Within DFT (r2SCAN), Y2Pt3Si2 (space group Pbam) is found to have an interband ε2 (0.5 eV) of 4.6, an interband ε2 (0.75 eV) of 6.3, an interband ε2 (1 eV) of 16, an interband ε2 (1.25 eV) of 16, an interband ε2 (1.5 eV) of 19 and an interband ε2 (2 eV) of 24.
Within r²SCAN with spin–orbit coupling, Co3Ni2Ga3 (space group Pm) is found to have a magnetic anisotropy constant of 0.21 MJ/m³, a magnetic anisotropy energy of 0.042 meV per magnetic atom, a magnetic anisotropy field of 0.82 T, a magnetic hardness parameter of 0.79, a bound on the energy product of 84 kJ/m³ and a spin magnetisation of 0.65 T.
Within r²SCAN+rVV10 shifted to the HSE06 gap, Cu₂Ba₃Rb₂Sb₂S₁₀ (space group C2/m, No. 12) is found to have a refractive index at 589 nm (nearly perpendicular to the bc plane) of 2.41, a refractive index at 589 nm (at 5° from c) of 2.58 and a refractive index at 589 nm (along b) of 2.73.
Within HSE06 with spin–orbit coupling, electron transport in Ga₂Zn₃CdAg₂S₈ (space group P1, No. 1) is found to have a highest power factor over relaxation time (300 K) of 1.8 ×10¹⁰ W/(m K² s), a highest power factor over relaxation time (600 K) of 4.9 ×10¹⁰ W/(m K² s) and a highest power factor over relaxation time (900 K) of 8.8 ×10¹⁰ W/(m K² s).
Within DFT (r2SCAN), Cu with Mg in solid solution is found to have a slope of the stacking-fault energy of -2.523 mJ/m² per at.%, a stacking-fault energy of the pure metal of 51.074 mJ/m² and a volume added per dissolved atom of 5.379 Å³.
Within DFT (r2SCAN), W₂Ta₄Ti₅ (space group P1̄, No. 2) is found to have an elastic constant (C45) of 3.7 GPa, an elastic constant (C46) of 1.1 GPa and an elastic constant (C56) of 3.8 GPa.
Al₂Pt₄HfSc (space group P6̄m2, No. 187) was studied in DFT (r2SCAN), where its unscreened plasma energy of free electrons equals 4.51 eV, its least unscreened plasma energy over polarisations equals 2.99 eV, its lowest plasmon equals 13.86 eV, its sunlight absorbed by an opaque piece equals 48 %, its daylight through a 10 nm film equals 36 % and its width of hyperbolic range equals 0.00 eV.
Ga₃PAs₂ (space group I4̄m2, No. 119) was studied in DFT (r2SCAN), where its lattice constant a equals 3.958 Å, its lattice constant c equals 16.76 Å, its density equals 4.933 g/cm³ and its mean distance to the nearest neighbour equals 2.413 Å.